Within r²SCAN+D3(BJ), ZrSnPtS₆ (P3m1) (+2.25% shear strain between [11-20] and [1-100]) is found to have an E(ε) − E(0) of 2.056 meV per atom and a shearing stress of 1.370 GPa.
Within MACE-MPA-0 (machine-learned potential), Ti₂Cr (I4/mmm) (+1.5% biaxial strain in the (001) plane) is found to have an E(ε) − E(0) of 3.934 meV per atom and a mean in-plane normal stress in the tension-positive convention of 2.757 GPa.
InAl₃As₄ (P4̄3m) (+0.8% uniaxial strain along [001]) was studied in PET-MAD-S 1.6 (machine-learned potential), where its E(ε) − E(0) equals 0.377 meV per atom and its stress along the uniaxial loading direction (positive for tension) equals 0.570 GPa.
Within DFT (r2SCAN), Sr₂ZnO₂Br₂ (C2/m) (-0.5% biaxial strain in the (100) plane) is found to have an E(ε) − E(0) of 0.234 meV per atom and a mean in-plane normal stress in the tension-positive convention of -0.343 GPa.
Within PET-MAD-S 1.6 (machine-learned potential), Ga₅PAs₄ (I4̄m2) (-0.8% biaxial strain in the (001) plane) is found to have an E(ε) − E(0) of 0.983 meV per atom and a mean in-plane normal stress in the tension-positive convention of -0.890 GPa.
Within DFT (r2SCAN), Mg₃Hf₂TiIr₃Al₃ (Imm2) (+1.5% biaxial strain in the (001) plane, other dimensions held) is found to have an E(ε) − E(0) of 7.283 meV per atom and a mean in-plane normal stress in the tension-positive convention of 4.729 GPa.
MgCd₂Te₃ (Cmc2₁) (-2.25% uniaxial strain along [001], other dimensions held) was studied in DFT (PBEsol), where its E(ε) − E(0) equals 3.596 meV per atom and its stress along the uniaxial loading direction (positive for tension) equals -1.526 GPa.
HfZr₂ (P6/mmm) (-1.5% biaxial strain in the (0001) plane, other dimensions held) was studied in SevenNet-l3i5 (machine-learned potential), where its E(ε) − E(0) equals 9.029 meV per atom and its mean in-plane normal stress in the tension-positive convention equals -4.331 GPa.
Within rVV10, C₂₀H₁₂F₂N₄O₄ (C2/c) (+0.5% biaxial strain in the (100) plane) is found to have an E(ε) − E(0) of 0.036 meV per atom and a mean in-plane normal stress in the tension-positive convention of 0.112 GPa.
Sn3Si5GeC3 (Cm) (+1.5% biaxial strain in the (001) plane) was studied in DFT (PBEsol), where its E(ε) − E(0) equals 5.889 meV per atom and its mean in-plane normal stress in the tension-positive convention equals 3.380 GPa.
RhCo₄Ga₅ (P4/mmm) (-0.5% uniaxial strain along [001]) was studied in DFT (r2SCAN) (remark: doubtful), where its E(ε) − E(0) equals 0.101 meV per atom and its stress along the uniaxial loading direction (positive for tension) equals -0.372 GPa.
β-molybdenum monoboride (Cmcm) (+1.2% biaxial strain in the (100) plane) was studied in MACE-MPA-0 (machine-learned potential), where its E(ε) − E(0) equals 5.356 meV per atom and its mean in-plane normal stress in the tension-positive convention equals 6.864 GPa.
Within CHGNet 0.3.0 (machine-learned potential), GdSn₃ (P4/mmm) (-1.5% uniaxial strain along [110], other dimensions held) is found to have an E(ε) − E(0) of 1.541 meV per atom and a stress along the uniaxial loading direction (positive for tension) of -1.254 GPa.
K4Cu4SeS3 (Imm2) (+1.2% biaxial strain in the (010) plane) was studied in N12, where its E(ε) − E(0) equals 2.269 meV per atom and its mean in-plane normal stress in the tension-positive convention equals 1.603 GPa.
spinel zinc gallate (+1% biaxial strain in the (001) plane) was studied in DFT (r2SCAN), where its E(ε) − E(0) equals 1.503 meV per atom and its mean in-plane normal stress in the tension-positive convention equals 2.394 GPa.
Within SevenNet-0 (machine-learned potential), Ge3Si2C (P3m1) (-1% biaxial strain in the (10-10) plane) is found to have an E(ε) − E(0) of 1.524 meV per atom and a mean in-plane normal stress in the tension-positive convention of -1.332 GPa.
Within DFT (r2SCAN), InGaAl₂P₄ (Amm2) (+1% biaxial strain in the (001) plane, other dimensions held) is found to have an E(ε) − E(0) of 2.435 meV per atom and a mean in-plane normal stress in the tension-positive convention of 1.818 GPa.
Within vdW-DF-C09, SrCa₃O₄ (Pm3̄m) (+3% biaxial strain in the (001) plane, other dimensions held) is found to have an E(ε) − E(0) of 20.03 meV per atom and a mean in-plane normal stress in the tension-positive convention of 6.710 GPa.
Within PET-OMAD-S (machine-learned potential), Ru₅RhPt₂ (P3m1) (+2.25% uniaxial strain along [11-20]) is found to have an E(ε) − E(0) of 8.366 meV per atom and a stress along the uniaxial loading direction (positive for tension) of 8.298 GPa.
Within DFT (r2SCAN), rutile germania (P4₂/mnm) (+1% uniaxial strain along [100]) is found to have an E(ε) − E(0) of 0.499 meV per atom and a stress along the uniaxial loading direction (positive for tension) of 2.221 GPa.
Within DFT (LDA), CsI₂ (C2/m) (+2% biaxial strain in the (100) plane) is found to have an E(ε) − E(0) of 2.455 meV per atom and a mean in-plane normal stress in the tension-positive convention of 0.403 GPa.
Within DFT (PBEsol), BeCd3S2Se2 (R3m) (-0.5% biaxial strain in the (10-10) plane) is found to have an E(ε) − E(0) of 0.340 meV per atom and a mean in-plane normal stress in the tension-positive convention of -0.464 GPa.
Within SevenNet-0 (machine-learned potential), VCu₂Ge (I4/mmm) (-1% uniaxial strain along [110]) is found to have an E(ε) − E(0) of 0.878 meV per atom and a stress along the uniaxial loading direction (positive for tension) of -2.186 GPa.
Within rev-vdW-DF2, Bi2Sb2SeTe5 (Cm) (+1.5% shear strain between [100] and [010]) is found to have an E(ε) − E(0) of 0.623 meV per atom and a shearing stress of 0.407 GPa.
Within DFT (r2SCAN), PtAuAg₂ (R3̄m) (+2.4% uniaxial strain along [0001], other dimensions held) (remark: doubtful) is found to have an E(ε) − E(0) of 5.684 meV per atom.
Within DFT (r2SCAN), Ba₃Lu₄O₉ (R32) (+5.4% shear strain between [11-20] and [1-100]) is found to have an E(ε) − E(0) of 9.136 meV per atom and a shearing stress of 3.351 GPa.
Within MACE-MPA-0 (machine-learned potential), YSc₅AlN₇ (R3m) (-2% uniaxial strain along [1-100]) is found to have an E(ε) − E(0) of 5.026 meV per atom and a stress along the uniaxial loading direction (positive for tension) of -7.074 GPa.
Within EAM (force field), Ti7W5 (Cmmm) (-1.5% biaxial strain in the (001) plane) is found to have an E(ε) − E(0) of 5.558 meV per atom and a mean in-plane normal stress in the tension-positive convention of -3.537 GPa.
Within rev-vdW-DF2, 1T-HfSe2 (P-3m1) (+1.8% shear strain between [1-100] and [11-20]) is found to have an E(ε) − E(0) of 1.202 meV per atom and a shearing stress of 0.854 GPa.
strontium hafnate (Cmcm) (-1.5% biaxial strain in the (010) plane) was studied in DFT (PBEsol), where its E(ε) − E(0) equals 4.872 meV per atom and its mean in-plane normal stress in the tension-positive convention equals -3.722 GPa.
K₂AgCl (Cmcm) (+2.25% shear strain between [001] and [100]) was studied in MACE-MPA-0 (machine-learned potential), where its E(ε) − E(0) equals 0.360 meV per atom and its shearing stress equals 0.146 GPa.
Within r²SCAN+D3(BJ), Bi₄Sb₂S₃ (P3̄m1) (+0.75% biaxial strain in the (0001) plane) is found to have an E(ε) − E(0) of 0.963 meV per atom and a mean in-plane normal stress in the tension-positive convention of 0.723 GPa.